At the r2SCAN+rVV10 level, HgH2S (C2/m) shows an energy above the convex hull of 73 meV per atom, a cohesive energy E_c of 2.18 eV/atom, a mass density of 5.28 g/cc and a SOC-corrected formation energy of -0.043 eV/atom.
According to r2SCAN+rVV10, MnC6O2N6H8 (C2/m) has an energy above the convex hull of 295 meV per atom, a cohesive energy E_c of 4.66 eV/atom and a mass density of 1.66 g/cc.
At the r2SCAN+U level, manganese pyrovanadate (P2_1/c) shows an energy above the convex hull of 6 meV per atom and a mass density of 3.85 g/cc. When Mn2V2O7 (thortveitite type, C2/m) is measured, the density is 3.8 g/cm³ (X-ray).
According to r2SCAN+rVV10, TlBiBr4 (C2/c) has an energy above the convex hull of 52 meV per atom, a cohesive energy E_c of 2.64 eV/atom, a mass density of 5.44 g/cc and a SOC-corrected formation energy of -0.745 eV/atom.
At the r2SCAN+rVV10 level, BaSn2S3 (Pm) shows an energy above the convex hull of 53 meV per atom, a cohesive energy E_c of 4.22 eV/atom, a mass density of 4.88 g/cc and a SOC-corrected formation energy of -1.145 eV/atom. When BaSn2S3 (α, orthorhombic) is measured, the density is 4.828 g/cm³ (powder, experimental, below X-ray density).
According to r2SCAN+rVV10, Ca8As5I (I-4) has an energy above the convex hull of 2 meV per atom, a cohesive energy E_c of 3.92 eV/atom, a mass density of 3.75 g/cc and a SOC-corrected formation energy of -1.455 eV/atom.
According to r2SCAN+U, Ba2YMoO6 (P2_1/c) has an energy above the convex hull of 0.0 meV per atom and a mass density of 6.19 g/cc.
At the DFT-r2SCAN level, Ce2PoO6 (P-3m1) shows an energy above the convex hull of 23 meV per atom, a cohesive energy E_c of 5.84 eV/atom, a mass density of 8.05 g/cc and a SOC-corrected formation energy of -2.741 eV/atom.
At the r2SCAN+rVV10 level, C15H12Cl2O2 (P-1) shows an energy above the convex hull of 187 meV per atom, a cohesive energy E_c of 5.09 eV/atom and a mass density of 1.55 g/cc.
At the r2SCAN+U level, KPuO2(CO3) (P63/mmc) shows an energy above the convex hull of 0.0 meV per atom and a mass density of 5.58 g/cc.
According to r2SCAN+rVV10, C4H4BrCuO4PS (P2_1/c) has an energy above the convex hull of 254 meV per atom, a cohesive energy E_c of 4.64 eV/atom and a mass density of 2.72 g/cc.
At the DFT-r2SCAN level, Ba3OsO7 (P4/mbm) shows an energy above the convex hull of 33 meV per atom, a cohesive energy E_c of 5.33 eV/atom, a mass density of 6.79 g/cc and a SOC-corrected formation energy of -2.228 eV/atom.
According to DFT-r2SCAN, RbK3Cr2O8 (P-3m1) has an energy above the convex hull of 56 meV per atom, a cohesive energy E_c of 4.45 eV/atom and a mass density of 2.77 g/cc.
According to r2SCAN+U+rVV10, VCl2F2 (P2/c) has an energy above the convex hull of 33 meV per atom and a mass density of 2.80 g/cc.
At the DFT-r2SCAN level, CaSi6N8 (Imm2) shows an energy above the convex hull of 43 meV per atom, a cohesive energy E_c of 5.82 eV/atom and a mass density of 3.03 g/cc.
According to r2SCAN+U, CsNpBr6 (R-3m) has an energy above the convex hull of 68 meV per atom and a mass density of 4.50 g/cc.
At the r2SCAN+U+rVV10 level, C6H18Mn2O16 (P-1) shows an energy above the convex hull of 49 meV per atom and a mass density of 2.09 g/cc.
At the r2SCAN+U level, CoCrO3 (R-3) shows an energy above the convex hull of 61 meV per atom and a mass density of 5.79 g/cc.
At the DFT-r2SCAN level, Sm4Ge3S12 (R3c) (remark: 4f levels left out) shows an energy above the convex hull of 0.0 meV per atom and a mass density of 4.70 g/cc. In experiments on it, the density is 4.73 g/cm³ (hexagonal axes, rhombohedral, calculated from X-ray cell).
At the r2SCAN+U level, Na3WF8 (C2/c) shows an energy above the convex hull of 0.0 meV per atom and a mass density of 4.62 g/cc.
According to r2SCAN+U, fairfieldite (Ca2Mn(PO4)2·2H2O) has an energy above the convex hull of 0.0 meV per atom and a mass density of 3.11 g/cc. In the lab, Ca2Mn(PO4)2·2H2O (P-1) shows a density of 3.08 g/cm³ (fairfieldite, single crystal, measured specific gravity).
According to r2SCAN+rVV10, NaAg2InBr6 (R3) has an energy above the convex hull of 26 meV per atom, a cohesive energy E_c of 2.81 eV/atom and a mass density of 5.00 g/cc.
According to r2SCAN+rVV10, Na4Y3InSe8 (R-3m) has an energy above the convex hull of 18 meV per atom, a cohesive energy E_c of 4.34 eV/atom and a mass density of 4.62 g/cc.
According to r2SCAN+rVV10, TlLuGeTe3 (P2_1/m) has an energy above the convex hull of 33 meV per atom, a cohesive energy E_c of 3.85 eV/atom, a mass density of 7.02 g/cc and a SOC-corrected formation energy of -0.730 eV/atom.